First-principles data

| Formula | Symmetry | Case | Functional | Remark | Result |
|---|---|---|---|---|---|
| RbVOF4 | P21/c | - | DFT (r2SCAN) | - | hole effective mass along [001] 3.7 mₑ; effective mass of holes in the b direction 10 mₑ |
| BaZn(SO4)2 | P-3 | at 300 K | DFT (r2SCAN) | - | κ_ph 1.7 W/mK; k_L (no isotope scattering) 1.7 W/mK; polycrystalline lattice thermal conductivity (100 nm grain size) 1.5 W/mK; lattice heat diffusivity 0.83 mm²/s; constant-volume volumetric heat capacity ρc_v 2.08 MJ/(m³ K); anharmonic phonon line width in % of frequency (heat-capacity-weighted average) 3.8 |
| triclinic BiMgO(AsO4) | No. 2 | (100)-oriented surface, outermost layer BiO, subsurface O, from the bulk band edges | DFT (r2SCAN) | - | E_vac − E_CBM 2.25 eV |
| tetragonal Sr2PtCu3Sn4 | No. 115 | - | DFT (r2SCAN) | - | real permittivity ε′ at 633 nm -8.5; ε″(633 nm) 10 |
| cubic K2LiAlCl6 | No. 225 | - | DFT (r2SCAN) | - | distance to the convex hull 36 meV/atom; cohesive energy (E_coh) 3.51 eV/atom; mass per unit volume 2.33 g/cc |
| tetragonal Zr3Au4 | No. 139 | - | DFT (r2SCAN) | - | absorptive part of the interband relative permittivity at 0.5 eV 30; absorptive part of the interband relative permittivity at 0.75 eV 18; absorptive part of the interband relative permittivity at 1 eV 20; absorptive part of the interband relative permittivity at 1.25 eV 23; absorptive part of the interband relative permittivity at 1.5 eV 19; absorptive part of the interband relative permittivity at 2 eV 22 |
| Pu2HCl8 | P-1 | - | r2SCAN+U | - | distance to the convex hull 26 meV/atom; mass per unit volume 4.25 g/cc |
| cubic cobalt aluminate (111)/hexagonal tungsten diselenide (0001) | - | - | r2SCAN+rVV10 with HSE06 band edges | - | valence band offset of CoAl2O4 with respect to WSe2 -1.72 eV; conduction band offset of CoAl2O4 with respect to WSe2 1.95 eV |
| EuFe2B6 | Immm | - | DFT (r2SCAN) | - | V_zz(Eu) 6.96 ×10²¹ V/m²; η of the EFG at Eu 0.27; Eu quadrupolar coupling constant C_Q (absolute value) 152 MHz; highest zero-field quadrupole resonance frequency of the Eu nuclei 44.9 MHz; V_zz(Fe) -6.49 ×10²¹ V/m²; η of the EFG at Fe 0.41 |
| F-43m ScPtSb(110) on Pm-3m SrTiO3(110) | - | - | r2SCAN+rVV10 | - | W_sep 1.51 J/m2; shortest nearest-neighbour distance across the interface 1.97 Å; interface dipole barrier 0.241 eV |
| zincblende Si0.5Ge0.5 | - | (O_i + F_i) complex, alloy with ordered site occupancy | DFT (r2SCAN) | - | (+/-) level relative to the valence band maximum 0.20 eV |
| GaAlP2 | I-42d | O on P's site, in the growth that favours it most | r2SCAN with HSE06 band edges | - | formation energy E_f of the defect with charge +1 for a Fermi level at the top of the valence band 1.47 eV; formation energy E_f of the defect with charge -1 for a Fermi level at the top of the valence band 4.49 eV |
| trigonal RbLiTeCl6 | No. 149 | - | r2SCAN+rVV10 | - | calculated VBM–CBM gap 3.31 eV |
| tetragonal Y4ScRh5 | No. 123 | - | DFT (r2SCAN) | - | Y 4d partial density of states at the Fermi level per eV per Y atom 0.29; Sc 3d partial density of states at the Fermi level per eV per Sc atom 0.30; Rh 4d partial density of states at the Fermi level per eV per Rh atom 0.38 |
| monoclinic Na2CuF4(010) slab | No. 14 | 9.2 Å thick film | DFT-PBEsol | - | E_vac − E_CBM 4.36 eV |
| tetragonal Sr4GeS5 | No. 79 | In_Sr center, 1/16 substitution | CAM-B3LYP | doubtful: the cells may differ in a second way, such as a distortion that only some of them made, so their differences needn't come from the stated change | calculated largest gap near E_F 3.696 eV; calculated energy gap between occupied and unoccupied states 3.696 eV |